Computed values

formula, space group, theory, net Bader charge of hydrogen [e]
trigonal Li4Pt9H27, "P-3m1, #164", r2SCAN, -0.14